- CuMgLaSi2 (space group No. 119): r2SCAN shear modulus 55.6 GPa, Young's modulus 137 GPa, Poisson ratio 0.23, density 4.92 g/cm³, hydrostatic bulk modulus 85.5 GPa, universal anisotropy index 0.11
- MgGa2O4 (space group P4122): r2SCAN shear modulus 101 GPa, Young's modulus 259 GPa, Poisson ratio 0.28, density 5.35 g/cm³, hydrostatic bulk modulus 198 GPa, universal anisotropy index 0.48; vs lab value: MgGa2O4 (spinel, Fd-3m): density = 5.298 g/cm³ (X-ray density), bulk modulus = 192 GPa (single crystal, 298 K, calculated from measured stiffnesses)
- RhMoSi (space group No. 62): r2SCAN shear modulus 117 GPa, Young's modulus 305 GPa, Poisson ratio 0.30, density 9.01 g/cm³, hydrostatic bulk modulus 248 GPa, universal anisotropy index 0.42
- Rh5PdTe8 (space group No. 216): r2SCAN shear modulus 20.9 GPa, Young's modulus 58.6 GPa, Poisson ratio 0.40, density 8.13 g/cm³, hydrostatic bulk modulus 95.8 GPa, universal anisotropy index 0.64